{"formula": "AgZr2Sn", "sg": "I4/mmm", "xc": "r²SCAN-L", "volume of the unit cell [Å³]": 168.2, "number of formula units Z": 2}
{"formula": "La2Rh3Ag", "sg": "R-3m", "xc": "HSE", "unit cell volume (hexagonal axes) [Å³]": 348.3, "number of atoms in the cell": 18}
{"formula": "K2ZnH4", "sg": "Pnma", "xc": "r²SCAN", "conventional cell volume (28 atoms) [Å³]": 453.6}
{"formula": "Tl5PSe4Br2", "sg": "Amm2", "xc": "r²SCAN+rVV10", "conventional cell volume [Å³]": 761.8, "number of formula units Z": 2}
{"formula": "CoAg4Cu5", "sg": "P3m1", "xc": "PET-OMat-S (machine-learned potential)", "unit cell volume (Z = 1) [Å³]": 143.0, "volume per atom [Å³]": 14.30}
{"formula": "Zr5WC3", "sg": "P3m1", "xc": "r²SCAN", "cell volume V [Å³]": 147.3, "number of formula units Z": 1}
{"formula": "WP", "sg": "P-6m2", "xc": "r²SCAN", "unit cell volume (Z = 1) [Å³]": 28.95, "volume per atom [Å³]": 14.48}
{"formula": "BaLaNd2Au3", "sg": "Cmcm", "xc": "r²SCAN", "conventional cell volume (Z = 4) [Å³]": 890.7}
{"formula": "Hf5AlPb2", "sg": "I4/mcm", "xc": "r²SCAN", "cell volume [Å³]": 688.6, "number of formula units Z": 4}
{"formula": "YOs2Si2", "sg": "I4/mmm", "xc": "DFT-LDA", "unit cell volume [Å³]": 160.8, "number of atoms in the cell": 10}
{"formula": "CeCoGa", "sg": "C2/m", "xc": "r²SCAN", "volume of the unit cell [Å³]": 217.6, "number of formula units Z": 4}
{"formula": "Sn5Pb3Se8", "sg": "Cm", "xc": "rev-vdW-DF2", "unit-cell volume [Å³]": 890.3, "number of atoms in the cell": 32, "volume per atom [Å³]": 27.82}
{"formula": "Sb4Se3STe2", "sg": "Pm", "xc": "PBE+D3(BJ)", "volume of the conventional unit cell (10 atoms) [Å³]": 275.4}
{"formula": "MgZn4Te5", "sg": "I-4m2", "xc": "r²SCAN+rVV10", "volume of the conventional unit cell [Å³]": 582.2, "number of formula units Z": 2}
{"formula": "HfPd2Cu", "sg": "P4/mmm", "xc": "r²SCAN", "volume of the unit cell (4 atoms) [Å³]": 61.48}
{"formula": "Na10YSb9Te20", "sg": "C2/c", "xc": "r²SCAN+rVV10", "volume of the unit cell [Å³]": 4950, "number of atoms in the cell": 160, "volume per atom [Å³]": 30.94}